First-principles data

HfN (hafnium mononitride) (P6₃/mmc, no. 194) by DFT (r2SCAN) → conventional cell volume (Z = 4) 93.04 Å³
Sr2Hg2CTe (P-6) by PBE+D4 → cell volume (18 atoms) 480.1 Å³
GdCu₈Cd₃GaGe₃Te₄Se₁₂ (Cm, no. 8) by r2SCANh → cell volume V (64 atoms) 1564 Å³, volume per atom 24.44 Å³
Mn2CuAu3Al2 (Pn-3m) by DFT-PBE → unit-cell volume (Z = 2) 250.2 Å³
Ga₂Se₃S₂ (Cm, no. 8) by DFT (LDA) → conventional cell volume (14 atoms) 306.3 Å³, volume per atom 21.88 Å³
In2Ga2AlSb5 (Cm) by DFT-PBE → volume of the conventional unit cell 650.2 Å³, number of atoms in the cell 20
Ga₄SnAs₂Se (I4̄2m, no. 121) by r2SCAN0 → cell volume (Z = 2) 388.5 Å³, volume per atom 24.28 Å³
NaLiGa₂S₄ (I4̄, no. 82) by DFT-PBEsol → cell volume (16 atoms) 342.1 Å³
NaTl2Bi (Fm-3m) by SevenNet-0 (machine-learned potential) → unit-cell volume 505.0 Å³, number of formula units Z 4
Li₇NbO₆ (R3, no. 146) by PET-OMAD-S (machine-learned potential) → unit cell volume (hexagonal axes, Z = 3) 384.4 Å³, volume per atom 9.152 Å³
InAlPAs (P3m1, no. 156) by PET-OMat-S+D3(BJ) (machine-learned potential) → volume of the unit cell (4 atoms) 96.31 Å³
KIr₄Sb₁₂ (Im3̄, no. 204) by r2SCAN+rVV10 → conventional cell volume (34 atoms) 820.4 Å³
ZrSn₂S₂Se₄ (Cm, no. 8) by PET-OMat-S+D3(BJ) (machine-learned potential) → cell volume V 440.2 Å³, number of formula units Z 2
HfNF (I4₁md, no. 109) by DFT (r2SCAN) → unit cell volume 179.6 Å³, number of formula units Z 4
SrAsBr (P4mm, no. 99) by r2SCAN+rVV10 → unit cell volume 329.2 Å³, number of formula units Z 4
K₂CdSnS₄ (I4̄, no. 82) by mBEEF → unit cell volume 475.6 Å³, number of atoms in the cell 16
Sr₈RuPt₃ (Pm3̄m, no. 221) by DFT (r2SCAN) → cell volume (12 atoms) 394.2 Å³
KNa₂As (Pmmn, no. 59) by HSEsol → conventional cell volume (Z = 2) 232.6 Å³, volume per atom 29.08 Å³
Cd₄Bi (P3̄m1, no. 164) by PET-OMat-S (machine-learned potential) → unit cell volume 127.8 Å³, number of formula units Z 1
SrGa₂S₄ (strontium thiogallate) (Fddd, no. 70) by r2SCAN0 → unit cell volume 5268 Å³, number of atoms in the cell 224, volume per atom 23.52 Å³
fluorite-type silicon dioxide (Fm3̄m, no. 225) by PBE+D3 → volume of the unit cell 96.66 Å³, number of formula units Z 4, volume per atom 8.055 Å³
Sr₆SnGeO₂ (Fm3̄m, no. 225) by DFT-PBEsol → conventional cell volume 1034 Å³, number of formula units Z 4
TaCuAl (Imma, no. 74) by DFT-PBEsol → volume of the conventional unit cell (Z = 4) 169.9 Å³
SrYZn (I4/mmm) by PET-OMAD-S (machine-learned potential) → conventional cell volume (12 atoms) 369.4 Å³